Q: What does HSE give for lithium at the mercury position (LiHg) in Ag2HgSiS4 (space group Pmn2_1, No. 31)?
A: The charge-state transition level (0/-) referenced to the VBM is 0.07 eV and the charge-state transition level (0/-) under the CBM is 1.58 eV.

Q: What does HSEsol give for defect chalcopyrite CdIn2Te4 (space group I-4, No. 82)?
A: The calculated band-gap energy is 1.6 eV.
Experimentally, CdIn2Te4 (I-4) has a band gap of 1.15 eV (293 K, indirect, unpolarized, optical absorption).

Q: What does r²SCAN give for ScFe2BC (space group Cmcm, No. 63)?
A: The ΔEf is -0.3 eV atom⁻¹.

Q: What does r²SCAN+rVV10 give for the (041) face of Ca5Ga2As6 (space group Pbam, No. 55)?
A: The WF is 4.2 eV.

Task: estimate the r²SCAN result for the (111) face of antiperovskite Ni3InN (no spin).
Answer: WF 4.8 eV

Q: What does r²SCAN give for La3Pd4Si2 (space group C2/m, No. 12)?
A: The optical dielectric constant (real part, 633 nm) is -5.5 and the dielectric loss factor ε″ at 633 nm wavelength is 13.

Q: What does r²SCAN give for YBiO4 (space group P2_1/c, No. 14) (at 600 K)?
A: The size of cubic forces relative to harmonic forces in per cent for classical thermal motion is 21, the % of heat-carrying phonon scattering from 4ph processes is 19 and the coherence contribution to lattice thermal conductivity in percent is 34.

Q: What does r²SCANh give for Mg3Fe13V8O32 (space group C2/m, No. 12) (remark: the magnetic order is undecided)?
A: The magnetic moment per atom is 0.0 μB/atom.

Task: estimate the r²SCAN+rVV10 result for K3PrDy2Te6 (space group C2/m, No. 12).
Answer: energy offset between the first and second valence bands 0.00 eV

Task: estimate the r²SCAN+rVV10 result for BaSrNi3 (space group P3m1, No. 156).
Answer: hyperbolic window width 0.00 eV and average interband contribution to Im(ε) in the 800–2500 nm range 31

Task: estimate the r²SCAN with HSE06 band edges result for fluorine at the oxygen position (FO) in ordered In1.5Ga0.5O3 (space group Ia-3, No. 206) (in the growth that favours it most) (remark: further charges may be stable).
Answer: defect formation energy ΔHD,q (q = +1, EF = EV) -2.79 eV and defect formation energy ΔHD,q (q = 0, EF = EV) -0.07 eV

Task: estimate the r²SCAN result for a substitutionally disordered alloy of HfZrCuSb3 (space group P-4m2, No. 115).
Answer: ΔEf -0.5 eV atom⁻¹

Task: estimate the r²SCAN result for CaGa2As2 (space group P6_3/mmc, No. 194).
Answer: mean vibrational frequency 162 cm⁻¹, Debye temperature θD from the average phonon frequency 312 K, width of the widest forbidden frequency range between phonon bands 22 cm⁻¹, zero-point energy 30.2 meV/atom and gravimetric heat capacity at constant volume (298 K) 0.357 kJ/(kg K)

Q: What does r²SCAN give for BaCaPd4In2 (space group P-6m2, No. 187)?
A: The magnitude of e²qQ/h at the Ca site is 2.37 MHz, the maximum calcium nuclear quadrupole resonance (NQR) frequency is 0.508 MHz, the zz component of the In electric-field-gradient tensor in its principal axis system is 19.2 ×10²¹ V/m², the ηQ(In) is 0.00, the magnitude of e²qQ/h at the In site is 358 MHz and the maximum indium nuclear quadrupole resonance (NQR) frequency is 59.6 MHz.

Task: estimate the r²SCAN+rVV10 result for HfHS (space group R-3m).
Answer: E_exf per unit area 21.6 meV/Å^2

Task: estimate the GGA-PBEsol result for WSi2C3 (space group P3m1, No. 156).
Answer: DOS within ~0.4 eV of EF 0.303 states/eV per atom

Q: What does HSE give for the dysprosium self-interstitial (Dy_i) in RbDyS2 (space group R-3m, No. 166) (remark: 4f levels left out)?
A: The charge-state transition level (3+/2+) referenced to the VBM is 2.33 eV, the charge-state transition level (3+/2+) under the CBM is 0.86 eV, the charge-state transition level (2+/+) referenced to the VBM is 2.59 eV, the charge-state transition level (2+/+) under the CBM is 0.60 eV, the charge-state transition level (+/0) referenced to the VBM is 3.08 eV and the charge-state transition level (+/0) under the CBM is 0.11 eV.

Q: What does HSE give for selenium at the oxygen position (SeO) in melt-quenched amorphous aluminum-hafnium-oxygen (25 at.% Al, 12.5 at.% Hf and 62.5 at.% O) (remark: this method missed its lab check; a learned potential made the glass)?
A: The SD of vertical charge transition level from E_VBM across defect sites (q: +2 → +1) is 0.58 eV, the SD of vertical charge transition level from E_VBM across defect sites (q: +1 → +2) is 0.47 eV, the SD of vertical charge transition level from E_VBM across defect sites (q: +1 → 0) is 0.53 eV and the SD of vertical charge transition level from E_VBM across defect sites (q: 0 → +1) is 0.46 eV.

Q: What does r²SCAN give for clerite (MnSb2S4) (at 300 K)?
A: The size of cubic forces relative to harmonic forces in per cent for classical thermal motion is 19, the % of heat-carrying phonon scattering from 4ph processes is 9 and the coherence contribution to lattice thermal conductivity in percent is 16.

Task: estimate the r²SCAN result for La3Cu2Si4 (space group C2/m).
Answer: zz component of the Cu electric-field-gradient tensor in its principal axis system 5.78 ×10²¹ V/m², ηQ(Cu) 0.22, magnitude of e²qQ/h at the Cu site 30.8 MHz and maximum copper nuclear quadrupole resonance (NQR) frequency 15.5 MHz

Q: What does r²SCAN shifted to the HSE06 gap give for K2ScPuO6 (space group Fm-3m, No. 225)?
A: The E_onset (direct absorption, α = 10/μm) is 2.98 eV, the direct contribution to the absorption coefficient at 589 nm is 0.00 per μm and the ideal solar cell efficiency for a 0.5 μm thick absorber with direct absorption only is 5.3 %.

Task: estimate the r²SCAN result for CaAg3Ga2 (space group P6/mmm).
Answer: average Bader volume per Ca atom 15.3 Å3, average Bader volume per Ag atom 22.3 Å3 and average Bader volume per Ga atom 18.4 Å3

Task: estimate the r²SCAN shifted to the HSE06 gap result for Ag2CdGeS4 (space group I-42m, No. 121).
Answer: calculated absorption onset relative to the band gap 0.04 eV, E_onset (direct absorption, α = 10/μm) 2.90 eV, direct contribution to the absorption coefficient at 589 nm 3.4 per μm and ideal solar cell efficiency for a 0.5 μm thick absorber with direct absorption only 27.6 %

Task: estimate the r²SCAN result for SrGaGe (space group P6_3/mmc, No. 194).
Answer: unscreened plasma frequency 2.9 eV, r.m.s. band velocity at the Fermi level 0.48 ×10⁶ m/s, logarithmic moment ωln of the Eliashberg function 11 meV, ħω̄_2 12 meV, EPC constant λ × second moment of the phonon energy ⟨ω²⟩ 110 meV² and energy below which phonons contribute 50% of the EPC constant λ 9.3 meV

Q: What does r²SCAN + SOC give for C12H8N2O4S3 (space group P2_12_12, No. 18)?
A: The spin splitting of the valence band is 17 meV, the α (VB spin splitting) is 0.13 eV Å and the SOC-induced conduction-band spin splitting is 0.00 meV.

Q: What does r²SCAN give for Mg2Pd3Pt3 (space group Pmmm, No. 47)?
A: The reflectivity at 450 nm is 61 %, the reflectivity at 550 nm is 63 %, the reflectivity at 633 nm is 62 % and the reflectivity at 650 nm is 63 %.

Q: What does r²SCAN+U+rVV10 give for NiFeCl5 (space group C2/c)?
A: The effective density of states at the valence band edge at 300 K is 1.4e+20 cm⁻³, the energy offset ΔE to the next same-spin valence band is 0.15 eV and the depth of the opposite-spin valence-band top below the VBM is 0.22 eV.

Task: estimate the r²SCAN result for VNi6Pt (space group P-6m2).
Answer: magnetic moment per atom 0.1 μB/atom

Q: What does r²SCAN give for La3Ga2 (space group P4/mbm, No. 127)?
A: The unscreened Drude plasma energy is 3.00 eV, the unscreened plasma energy (minimum over polarisation directions) is 2.30 eV, the lowest plasmon frequency is 11.60 eV, the Q_LSP (−ε′/ε″) at 633 nm is 0.31, the solar-weighted absorptance of an optically thick sample is 39 % and the luminous transmittance of a 10 nm thick film is 30 %.

Q: What does HSE give for the V 2p3/2 core level of Ba3V2O8 (space group R-3m, No. 166)?
A: The binding energy EB (E_VBM = 0) is 513.56 eV.

Task: estimate the r²SCAN and r²SCAN+rVV10 result for PdSiSe3 (space group C2/m, No. 12).
Answer: ωLO,max 467 cm⁻¹

Task: estimate the r²SCAN result for Sr2Pd2GaAl (space group Ibam, No. 72).
Answer: bulk resistivity times mean free path along the axis where the product is largest 46.8 ×10⁻¹⁶ Ω m²